formula	symmetry	functional	result
orthorhombic FeMnNi4Pt2	Pmm2, orthorhombic	PET-OMat-S (machine-learned potential)	cell volume V 99.73 Å³; number of formula units Z 1; volume per atom 12.47 Å³
rhombohedral CS14	R-3m, rhombohedral	MACE-MPA-0+D3(BJ) (machine-learned potential)	cell volume V (hexagonal axes) 1166 Å³; number of atoms in the cell 45
BaAl2	Fd-3m	DFT (PBEsol)	cell volume V 591.3 Å³; number of formula units Z 8
10H-silicon carbide	P3m1, trigonal	r2SCAN meta-GGA	cell volume V 206.5 Å³; number of formula units Z 10; volume per atom 10.32 Å³
rhombohedral CLiNO	R3m, rhombohedral	DFT (PBEsol)	cell volume V (hexagonal axes, Z = 3) 129.2 Å³
orthorhombic Nd4PbTe3	Cmmm, orthorhombic	r2SCAN meta-GGA	cell volume V (16 atoms) 524.5 Å³; volume per atom 32.78 Å³
half-Heusler TiNiGe	F-43m	DFT-LDA	cell volume V (Z = 4) 169.8 Å³
orthorhombic Al2GaP2Sb	Imm2, orthorhombic	r2SCAN meta-GGA	cell volume V 276.9 Å³; number of atoms in the cell 12
triclinic C12H8O3	P-1, triclinic	r²SCAN+rVV10	cell volume V (Z = 2) 425.0 Å³
tetragonal BeN2Sr2	I4/mmm, tetragonal	DFT (PBEsol)	cell volume V 168.2 Å³; number of formula units Z 2; volume per atom 16.82 Å³
monoclinic CoCuMg2Zn2	C2/m, monoclinic	r²SCAN-L	cell volume V (12 atoms) 174.5 Å³
L12 Ni3Ge	Pm-3m	DFT (PBEsol)	cell volume V 43.72 Å³; number of atoms in the cell 4